First-principles data

Co3Pd2 (C2/m) by SevenNet-0 (machine-learned potential) -> cell volume 130.2 Å³, number of formula units Z 2
O4TiV (Pmc21) by r2SCAN+U -> cell volume 132.6 Å³, number of formula units Z 2
LaTiNO2 (I212121) by DFT (PBEsol) -> cell volume 241.5 Å³, number of formula units Z 4
Mg8V5O16 (P1) by r2SCAN+U -> cell volume (29 atoms) 294.1 Å³, volume per atom 10.14 Å³
AuInPtRh (Pmmm) by r2SCAN meta-GGA -> cell volume (4 atoms) 65.56 Å³
N2ScTi (R-3m) by r2SCAN meta-GGA -> cell volume (hexagonal axes) 123.6 Å³, number of formula units Z 3
Al2Ga2Se3Te3 (Cm) by rVV10 -> cell volume (20 atoms) 540.1 Å³
2H-CuO2Y (P63/mmc) by DFT (PBEsol) -> cell volume 120.4 Å³, number of formula units Z 2
Cr3Rh (Pm-3m) by DFT-LDA -> cell volume (Z = 1) 46.62 Å³, volume per atom 11.65 Å³
Tc3Co3BP2 (P-62m) by DFT (PBE) -> cell volume 100.9 Å³, number of atoms in the cell 9
calcite-type CO3Zn by revPBE -> cell volume (hexagonal axes, 30 atoms) 303.0 Å³
WMoN2 (P3m1) by PET-MAD-S 1.6 (machine-learned potential) -> cell volume 47.28 Å³, number of atoms in the cell 4